DFT results

With r2SCAN+rVV10, we obtain for C12H20BPSi (P21) a per-atom electron population of the occupied P(3p) states of 2.7, an occupied P 3p band centre relative to the VBM of -4.10 eV, a per-atom electron population of the occupied H(1s) states of 0.7 and an occupied H 1s band centre relative to the VBM of -4.39 eV.

Calculations on Hf3Ti4Sn2 (C2/m) with DFT-r2SCAN yield a per-atom electron population of the occupied Hf(5d) states of 3.2, a mean energy of the filled hafnium 5d states measured from the Fermi level of -1.78 eV, a per-atom electron population of the occupied Ti(3d) states of 2.9, a mean energy of the filled titanium 3d states measured from the Fermi level of -1.29 eV, a per-atom electron population of the occupied Sn(5s) states of 1.3 and a mean energy of the filled tin 5s states measured from the Fermi level of -8.38 eV.

With DFT-r2SCAN, we obtain for CmZnPO (R-3m) a per-atom electron population of the occupied P(3p) states of 4.5, an occupied P 3p band centre relative to the VBM of -2.85 eV, a per-atom electron population of the occupied O(2p) states of 4.8 and an occupied O 2p band centre relative to the VBM of -4.37 eV.

Calculations on La2Cu3Zn5 (P-4m2) with DFT-r2SCAN yield a per-atom electron population of the occupied Zn(3d) states of 10 and a mean energy of the filled zinc 3d states measured from the Fermi level of -7.35 eV.

With DFT-r2SCAN, we obtain for Ba2NiCuZn6 (Fm-3m) a per-atom electron population of the occupied Zn(3d) states of 10 and a mean energy of the filled zinc 3d states measured from the Fermi level of -7.41 eV.

Calculations on BiTi4N2S (P-6m2) with DFT-r2SCAN yield a per-atom electron population of the occupied Bi(6s) states of 1.7, a mean energy of the filled bismuth 6s states measured from the Fermi level of -11.92 eV, a per-atom electron population of the occupied Bi(6p) states of 3.3, a mean energy of the filled bismuth 6p states measured from the Fermi level of -3.84 eV, a per-atom electron population of the occupied Ti(3d) states of 2.8 and a mean energy of the filled titanium 3d states measured from the Fermi level of -2.74 eV.

With DFT-r2SCAN, we obtain for BaPtGe2 (Cmcm) a per-atom electron population of the occupied Ba(5p) states of 6.0, a mean energy of the filled barium 5p states measured from the Fermi level of -13.93 eV, a per-atom electron population of the occupied Pt(5d) states of 9.0, a mean energy of the filled platinum 5d states measured from the Fermi level of -3.81 eV, a per-atom electron population of the occupied Ge(4s) states of 1.6 and a mean energy of the filled germanium 4s states measured from the Fermi level of -8.37 eV.

With DFT-r2SCAN, we obtain for CsPaV2O8 (P-3m1) a per-atom electron population of the occupied Cs(5p) states of 6.0, an occupied Cs 5p band centre relative to the VBM of -5.45 eV, a per-atom electron population of the occupied Pa(6d) states of 1.5, an occupied Pa 6d band centre relative to the VBM of -2.82 eV, a per-atom electron population of the occupied Pa(5f) states of 1.5 and an occupied Pa 5f band centre relative to the VBM of -1.81 eV.

With DFT-r2SCAN, we obtain for TbPt2Si (Pnma) a per-atom electron population of the occupied Tb(5d) states of 2.2, a mean energy of the filled terbium 5d states measured from the Fermi level of -3.34 eV, a per-atom electron population of the occupied Pt(5d) states of 9.0, a mean energy of the filled platinum 5d states measured from the Fermi level of -3.93 eV, a per-atom electron population of the occupied Si(3p) states of 2.9 and a mean energy of the filled silicon 3p states measured from the Fermi level of -4.42 eV.

Calculations on La3Nb2N5Se2 (I4/mmm) with DFT-r2SCAN yield a per-atom electron population of the occupied N(2p) states of 4.0, an occupied N 2p band centre relative to the VBM of -2.95 eV, a per-atom electron population of the occupied Se(4p) states of 4.6 and an occupied Se 4p band centre relative to the VBM of -1.90 eV.

Calculations on Sr2SeBr2F (Ibam) with r2SCAN+rVV10 yield a per-atom electron population of the occupied Se(4p) states of 4.7, a mean energy of the filled selenium 4p states measured from the Fermi level of -1.59 eV, a per-atom electron population of the occupied Br(4p) states of 5.7, a mean energy of the filled bromine 4p states measured from the Fermi level of -2.35 eV, a per-atom electron population of the occupied F(2p) states of 5.8 and a mean energy of the filled fluorine 2p states measured from the Fermi level of -4.74 eV.

With DFT-r2SCAN, we obtain for Ca2CuAu3Ga4 (P-4m2) a per-atom electron population of the occupied Ga(4p) states of 2.6 and a mean energy of the filled gallium 4p states measured from the Fermi level of -3.10 eV.

Calculations on BaAgBSe3 (C2/m) with r2SCAN+rVV10 yield a per-atom electron population of the occupied Ag(4d) states of 9.8, an occupied Ag 4d band centre relative to the VBM of -3.97 eV, a per-atom electron population of the occupied Ba(5p) states of 6.0, an occupied Ba 5p band centre relative to the VBM of -12.87 eV, a per-atom electron population of the occupied B(2p) states of 2.3 and a per-atom electron population of the occupied Se(4p) states of 4.7.

With r2SCAN+rVV10, we obtain for Cs2Sc7CCl18 (R-3) a per-atom electron population of the occupied Cl(3p) states of 5.5 and a mean energy of the filled chlorine 3p states measured from the Fermi level of -4.95 eV.

Calculations on Cs2PbZr3O8 (R3m) with DFT-r2SCAN yield a per-atom electron population of the occupied Zr(4d) states of 1.8, an occupied Zr 4d band centre relative to the VBM of -2.73 eV, a per-atom electron population of the occupied O(2p) states of 5.0 and an occupied O 2p band centre relative to the VBM of -1.82 eV.

With r2SCAN+rVV10, we obtain for LaAcTh2As4 (P2/m) a per-atom electron population of the occupied Th(6d) states of 2.6, a per-atom electron population of the occupied Th(5f) states of 0.5, a mean energy of the filled thorium 5f states measured from the Fermi level of -2.07 eV, a per-atom electron population of the occupied As(4s) states of 1.4, a mean energy of the filled arsenic 4s states measured from the Fermi level of -10.70 eV and a per-atom electron population of the occupied As(4p) states of 3.7.